Simulation summary

Ca3AgSi3 (C2/m) / DFT (r2SCAN) / Ca 3d contribution to N(EF) in states per eV per Ca atom: 0.17 / Ag 4d contribution to N(EF) in states per eV per Ag atom: 0.053 / Si 3p contribution to N(EF) in states per eV per Si atom: 0.25
Sn2VTi3N2 (P3m1, trigonal) / DFT (r2SCAN) / Ti 3d contribution to N(EF) in states per eV per Ti atom: 0.95 / V 3d contribution to N(EF) in states per eV per V atom: 1.04 / Sn 5s contribution to N(EF) in states per eV per Sn atom: 0.031 / Sn 5p contribution to N(EF) in states per eV per Sn atom: 0.20 / N 2p contribution to N(EF) in states per eV per N atom: 0.067
Al2Zn2Au3 (C2/m, monoclinic) / DFT (r2SCAN) / Au 5d contribution to N(EF) in states per eV per Au atom: 0.074 / Zn 3d contribution to N(EF) in states per eV per Zn atom: 0.007 / Al 3p contribution to N(EF) in states per eV per Al atom: 0.37
MgTi3Ir4 (R-3m) / DFT (r2SCAN) / Ti 3d contribution to N(EF) in states per eV per Ti atom: 1.01 / Ir 5d contribution to N(EF) in states per eV per Ir atom: 0.56
Gd2Ni2Cu (Immm) / DFT (r2SCAN) / Gd 5d contribution to N(EF) in states per eV per Gd atom: 0.93 / Gd 4f contribution to N(EF) in states per eV per Gd atom: 0.034 / Ni 3d contribution to N(EF) in states per eV per Ni atom: 0.39 / Cu 3d contribution to N(EF) in states per eV per Cu atom: 0.12
Al4RhNi3 (P4/mmm, tetragonal) / DFT (r2SCAN) / Ni 3d contribution to N(EF) in states per eV per Ni atom: 0.42 / Rh 4d contribution to N(EF) in states per eV per Rh atom: 0.24 / Al 3p contribution to N(EF) in states per eV per Al atom: 0.20
CaY4Cu5 (P4/mmm) / DFT (r2SCAN) / Ca 3d contribution to N(EF) in states per eV per Ca atom: 0.52 / Y 4d contribution to N(EF) in states per eV per Y atom: 0.77 / Cu 3d contribution to N(EF) in states per eV per Cu atom: 0.089
La8Ga2Al (Immm) / DFT (r2SCAN) / La 5d contribution to N(EF) in states per eV per La atom: 1.04 / La 4f contribution to N(EF) in states per eV per La atom: 0.14 / Ga 4s contribution to N(EF) in states per eV per Ga atom: 0.041 / Ga 4p contribution to N(EF) in states per eV per Ga atom: 0.39 / Al 3p contribution to N(EF) in states per eV per Al atom: 0.45
rock-salt SnP (Fm-3m, cubic) / DFT (r2SCAN) / Sn 5s contribution to N(EF) in states per eV per Sn atom: 0.14 / Sn 5p contribution to N(EF) in states per eV per Sn atom: 0.18 / P 3p contribution to N(EF) in states per eV per P atom: 0.24
Ga2RhSc2 (P4/mbm, tetragonal) / DFT (r2SCAN) / Sc 3d contribution to N(EF) in states per eV per Sc atom: 0.65 / Rh 4d contribution to N(EF) in states per eV per Rh atom: 0.35 / Ga 4s contribution to N(EF) in states per eV per Ga atom: 0.008 / Ga 4p contribution to N(EF) in states per eV per Ga atom: 0.27
IrRh2MnO8 (Cmmm, orthorhombic) / r2SCAN+U / Mn 3d contribution to N(EF) in states per eV per Mn atom: 0.078 / Rh 4d contribution to N(EF) in states per eV per Rh atom: 0.68 / Ir 5d contribution to N(EF) in states per eV per Ir atom: 0.60 / O 2p contribution to N(EF) in states per eV per O atom: 0.23
Sc2AsSe (P63/mmc) / DFT (r2SCAN) / Sc 3d contribution to N(EF) in states per eV per Sc atom: 0.96 / As 4s contribution to N(EF) in states per eV per As atom: 0.002 / As 4p contribution to N(EF) in states per eV per As atom: 0.049 / Se 4p contribution to N(EF) in states per eV per Se atom: 0.048
Ag5AsS5 (C2/m, monoclinic) / DFT (r2SCAN) / Ag 4d contribution to N(EF) in states per eV per Ag atom: 0.19 / As 4s contribution to N(EF) in states per eV per As atom: 0.078 / As 4p contribution to N(EF) in states per eV per As atom: 0.35 / S 3p contribution to N(EF) in states per eV per S atom: 0.48
UIrGe (Pnma) / DFT (r2SCAN) / U 6d contribution to N(EF) in states per eV per U atom: 0.22 / U 5f contribution to N(EF) in states per eV per U atom: 0.81 / Ir 5d contribution to N(EF) in states per eV per Ir atom: 0.20 / Ge 4s contribution to N(EF) in states per eV per Ge atom: 0.012 / Ge 4p contribution to N(EF) in states per eV per Ge atom: 0.17
Nb5Sr3O15 (P4/mbm, tetragonal) / DFT (r2SCAN) / Sr 4d contribution to N(EF) in states per eV per Sr atom: 0.009 / Nb 4d contribution to N(EF) in states per eV per Nb atom: 0.46 / O 2p contribution to N(EF) in states per eV per O atom: 0.015
Rh14IrPt (Amm2) / DFT (r2SCAN) / Rh 4d contribution to N(EF) in states per eV per Rh atom: 1.37 / Ir 5d contribution to N(EF) in states per eV per Ir atom: 1.08 / Pt 5d contribution to N(EF) in states per eV per Pt atom: 0.86
In4Se (I4/m, tetragonal) / r2SCAN+rVV10 / In 5s contribution to N(EF) in states per eV per In atom: 0.10 / In 5p contribution to N(EF) in states per eV per In atom: 0.29 / Se 4p contribution to N(EF) in states per eV per Se atom: 0.21
RhNi8Co4 (C2/m, monoclinic) / DFT (r2SCAN) / Co 3d contribution to N(EF) in states per eV per Co atom: 0.87 / Ni 3d contribution to N(EF) in states per eV per Ni atom: 0.74 / Rh 4d contribution to N(EF) in states per eV per Rh atom: 0.64
SnZnTi4C2 (P-6m2, hexagonal) / DFT (r2SCAN) / Ti 3d contribution to N(EF) in states per eV per Ti atom: 0.53 / Zn 3d contribution to N(EF) in states per eV per Zn atom: 0.010 / Sn 5s contribution to N(EF) in states per eV per Sn atom: 0.011 / Sn 5p contribution to N(EF) in states per eV per Sn atom: 0.080 / C 2p contribution to N(EF) in states per eV per C atom: 0.035
Ti4IrAg (P4/mmm) / DFT (r2SCAN) / Ti 3d contribution to N(EF) in states per eV per Ti atom: 0.50 / Ir 5d contribution to N(EF) in states per eV per Ir atom: 0.17 / Ag 4d contribution to N(EF) in states per eV per Ag atom: 0.060
Ni14PtCu (Amm2) / DFT (r2SCAN) / Ni 3d contribution to N(EF) in states per eV per Ni atom: 1.06 / Pt 5d contribution to N(EF) in states per eV per Pt atom: 0.49 / Cu 3d contribution to N(EF) in states per eV per Cu atom: 0.33
Nb3MoRu (Cmcm) / DFT (r2SCAN) / Nb 4d contribution to N(EF) in states per eV per Nb atom: 0.43 / Mo 4d contribution to N(EF) in states per eV per Mo atom: 0.26 / Ru 4d contribution to N(EF) in states per eV per Ru atom: 0.28
V3Ag2TeS6 (Amm2, orthorhombic) / DFT (r2SCAN) / Ag 4d contribution to N(EF) in states per eV per Ag atom: 0.031 / V 3d contribution to N(EF) in states per eV per V atom: 1.09 / Te 5s contribution to N(EF) in states per eV per Te atom: 0.033 / Te 5p contribution to N(EF) in states per eV per Te atom: 0.17 / S 3p contribution to N(EF) in states per eV per S atom: 0.085
Sn3In6Ag (P2_1/m, monoclinic) / DFT (r2SCAN) / Ag 4d contribution to N(EF) in states per eV per Ag atom: 0.050 / In 5s contribution to N(EF) in states per eV per In atom: 0.11 / In 5p contribution to N(EF) in states per eV per In atom: 0.28 / Sn 5s contribution to N(EF) in states per eV per Sn atom: 0.063 / Sn 5p contribution to N(EF) in states per eV per Sn atom: 0.43